DFT results

Ag4SiGeS6 in Cm by GGA-PBEsol (remark: doubtful: it relaxed to a cell whose proportions differ from the given one's by over 8%) → incompressibility 64 GPa
tetragonal Mg₃ZrNi₄ in P4/mmm by r²SCAN → average net Bader charge per Mg atom 1.56 e, average net Bader charge per Zr atom 1.42 e, average net Bader charge per Ni atom -1.52 e